compound & space group & method & result \\
\hline
NbKS$_3$ & R3m, No. 160 & PBE & cell volume (hexagonal axes) 363.1 Å³; number of atoms in the cell 15 \\
Co$_{15}$SnC$_{16}$O$_{48}$ & R$\bar{3}$, No. 148 & r2SCAN+U & conventional cell volume (hexagonal axes) 2311 Å³; number of atoms in the cell 240; volume per atom 9.630 Å³ \\